Computed values

According to r²SCAN, Fe2NbGe [Fm-3m] has a 450 nm reflectance of 51 %, a 550 nm reflectance of 48 %, a 633 nm reflectance of 54 % and a 650 nm reflectance of 54 %. According to r²SCAN, intermetallic TaFeCoPt [Pmmm] has a 450 nm reflectance of 59 %, a 550 nm reflectance of 62 %, a 633 nm reflectance of 59 % and a 650 nm reflectance of 59 %. At the r²SCAN level, intermetallic CaLa$_{5}$Ga$_{6}$ [Cmmm] shows a 450 nm reflectance of 63 %, a 550 nm reflectance of 67 %, a 633 nm reflectance of 64 % and a 650 nm reflectance of 63 %. According to r²SCAN, intermetallic Ba$_{2}$MgGa$_{7}$ [P-4m2] has a 450 nm reflectance of 60 %, a 550 nm reflectance of 57 %, a 633 nm reflectance of 59 % and a 650 nm reflectance of 58 %. At the r2SCAN+rVV10 level, palladium titanium telluride (Pd$_{2}$TiTe$_{6}$) [C2/m] shows a 450 nm reflectance of 54 %, a 550 nm reflectance of 49 %, a 633 nm reflectance of 52 % and a 650 nm reflectance of 52 %. According to r²SCAN, copper scandium titanium sulfide (CuScTiS$_{4}$) [Imma] has a 450 nm reflectance of 27 %, a 550 nm reflectance of 36 %, a 633 nm reflectance of 40 % and a 650 nm reflectance of 39 %. At the r²SCAN level, yttrium copper silicide (YCuSi) [I4$_{1}$md] shows a 450 nm reflectance of 24 %, a 550 nm reflectance of 44 %, a 633 nm reflectance of 58 % and a 650 nm reflectance of 61 %. At the r²SCAN level, intermetallic Sc$_{4}$Ru$_{2}$In$_{5}$ [P2/m] shows a 450 nm reflectance of 51 %, a 550 nm reflectance of 54 %, a 633 nm reflectance of 57 % and a 650 nm reflectance of 58 %. According to r²SCAN, scandium hafnium niobium carbide (ScHf$_{2}$NbC$_{4}$) [P2/m] has a 450 nm reflectance of 42 %, a 550 nm reflectance of 44 %, a 633 nm reflectance of 46 % and a 650 nm reflectance of 47 %. According to r²SCAN, intermetallic TaRu$_{2}$Zn [P4/mmm] has a 450 nm reflectance of 60 %, a 550 nm reflectance of 53 %, a 633 nm reflectance of 47 % and a 650 nm reflectance of 46 %. At the r²SCAN level, intermetallic MgInGa$_{4}$ [F-43m] shows a 450 nm reflectance of 91 %, a 550 nm reflectance of 91 %, a 633 nm reflectance of 90 % and a 650 nm reflectance of 91 %. At the r²SCAN level, titanium tantalum carbide (TiTa$_{5}$C$_{4}$) [C2/m] shows a 450 nm reflectance of 47 %, a 550 nm reflectance of 49 %, a 633 nm reflectance of 51 % and a 650 nm reflectance of 51 %. At the r²SCAN level, intermetallic Ca$_{2}$ScPt$_{4}$Ga$_{3}$ [P-4m2] shows a 450 nm reflectance of 48 %, a 550 nm reflectance of 50 %, a 633 nm reflectance of 59 % and a 650 nm reflectance of 58 %. At the r2SCAN+rVV10 level, palladium platinum selenide (Pd$_{2}$PtSe$_{6}$) [C2/m] shows a 450 nm reflectance of 52 %, a 550 nm reflectance of 49 %, a 633 nm reflectance of 51 % and a 650 nm reflectance of 51 %. At the r²SCAN level, intermetallic Ca$_{2}$ZnAl [Amm2] shows a 450 nm reflectance of 59 %, a 550 nm reflectance of 61 %, a 633 nm reflectance of 64 % and a 650 nm reflectance of 66 %. At the r²SCAN level, intermetallic ZrNiRh$_{2}$ [P4/mmm] shows a 450 nm reflectance of 60 %, a 550 nm reflectance of 56 %, a 633 nm reflectance of 49 % and a 650 nm reflectance of 48 %.